crystal; symmetry; theory; remark; result
intermetallic CuAu6Zn2; P4_2/mnm; DFT (r2SCAN); -; "cell volume V 288.4 Å³; number of formula units Z 2"
2H-GeSi; -; DFT (r2SCAN); -; "conventional cell volume 85.20 Å³; number of formula units Z 2; volume per atom 21.30 Å³"
hafnium tantalum fluoride (HfTaF6); Fm-3m; DFT (r2SCAN); doubtful: a missing or small moment may come from starting with too little spin, or none; "unit cell volume 563.7 Å³; number of atoms in the cell 32"
Ta2NbN3; P-6; vdW-DF2; -; "conventional cell volume 73.82 Å³; number of formula units Z 1"
tetragonal BaC2; I4/mmm; DFT-PBEsol; -; "conventional cell volume 133.4 Å³; number of atoms in the cell 6"
kesterite-type copper zinc tin selenide; -; r2SCAN+rVV10; -; "unit cell volume 364.8 Å³; number of formula units Z 2"
intermetallic Nb2W3; Fmmm; DFT-PBE; -; cell volume V (Z = 4) 335.7 Å³
HfZrMo4N6; P312; DFT (r2SCAN); -; "conventional cell volume (12 atoms) 127.5 Å³; volume per atom 10.62 Å³"
zinc lutetium oxide (ZnLu2O4); I4/mmm; MACE-MPA-0 (machine-learned potential); -; unit cell volume (Z = 2) 168.2 Å³
CGeSi3; C2/m; DFT (r2SCAN); -; "unit cell volume (20 atoms) 327.4 Å³; volume per atom 16.37 Å³"
silver cobalt fluoride (AgCoF5); C2/c; r2SCAN+U; -; "volume of the conventional unit cell 352.5 Å³; number of formula units Z 4"
Zn4TeSe2O; P-42m; TPSS; -; "volume of the unit cell 170.1 Å³; number of atoms in the cell 8; volume per atom 21.26 Å³"
Y8MnSc23O48; P1; DFT (r2SCAN); -; unit cell volume (Z = 1) 1006 Å³
magnesium zinc oxide (MgZnO2); P3m1; DFT-PBEsol; -; "unit-cell volume 94.67 Å³; number of formula units Z 2; volume per atom 11.83 Å³"
LaNi2GeN; Cmcm; DFT (r2SCAN); -; volume of the unit cell (20 atoms) 291.9 Å³
thallium silver palladium fluoride (Tl2AgPdF6); I4/m; DFT (r2SCAN); -; unit cell volume (Z = 2) 325.8 Å³
RbCsO; F-43m; DFT (r2SCAN); -; volume of the unit cell (12 atoms) 340.7 Å³
CaF2-type nickel disilicide; -; rVV10; -; volume of the conventional unit cell (12 atoms) 164.6 Å³
La2O3 (lanthanum(III) oxide); R-3c; PET-OMAD-S (machine-learned potential); -; conventional cell volume (hexagonal axes, Z = 6) 539.5 Å³
HfTaS3Se; P3m1; PBE+D3(BJ); -; conventional cell volume (6 atoms) 123.7 Å³
cesium iron oxide (Cs3FeO3); P6_3/m; r2SCAN+rVV10; -; "unit cell volume (Z = 2) 366.2 Å³; volume per atom 26.16 Å³"
brannerite-type zinc metavanadate; C2/m; DFT-PBEsol; -; conventional cell volume (18 atoms) 195.3 Å³
cubic perovskite BiAlO3; Pm-3m; DFT (r2SCAN); -; "volume of the unit cell (5 atoms) 53.03 Å³; volume per atom 10.61 Å³"
lithium magnesium cobalt fluoride (Li2MgCoF6); R3; mBEEF; -; unit cell volume (hexagonal axes, Z = 3) 304.5 Å³
Hf3TaSe6Te2; P2/m; r2SCAN+rVV10; -; "conventional cell volume 309.5 Å³; number of atoms in the cell 12"
palladium chromium oxide (PdCr3O8); C2/m; DFT (r2SCAN); -; "volume of the conventional unit cell 293.5 Å³; number of formula units Z 2; volume per atom 12.23 Å³"
ilmenite zinc tin trioxide; -; SevenNet-l3i5 (machine-learned potential); -; "cell volume V (hexagonal axes) 357.8 Å³; number of atoms in the cell 30"
barium strontium cadmium telluride (BaSr2CdTe4); Cmmm; BLYP; -; volume of the conventional unit cell (16 atoms) 633.4 Å³
HfZrO4 (hafnium zirconate); Pc; DFT-PBEsol; -; "cell volume V 132.7 Å³; number of atoms in the cell 12"
Sr2ScO3Cl; P4/nmm; hybrid DFT (HSE06); -; cell volume V (14 atoms) 236.7 Å³
francium cesium niobium oxide (FrCs2NbO4); I-42m; PET-MAD-S 1.6 (machine-learned potential); -; "volume of the unit cell 421.0 Å³; number of atoms in the cell 16; volume per atom 26.31 Å³"
Ba3SeTe2; P-3m1; DFT-PBEsol; -; "conventional cell volume 237.6 Å³; number of formula units Z 1"